DFT results

compound, space group, method, result
barium yttrium manganese oxide (Ba₄YMn₃O₁₂), "R3̄m, no. 166", r2SCAN+U, energy above the hull (EAH) 12 meV atom⁻¹; DOS at the Fermi level 0.55 per eV per atom; bare Sommerfeld coefficient 25.8 mJ/(mol K²); theoretical density 5.95 g/cm^3
CaRhIn, P-62m, r²SCAN, energy above the hull (EAH) 27 meV atom⁻¹; cohesive energy Ec 3.89 eV per atom; DOS at the Fermi level 0.45 per eV per atom; bare Sommerfeld coefficient 3.18 mJ/(mol K²); theoretical density 6.62 g/cm^3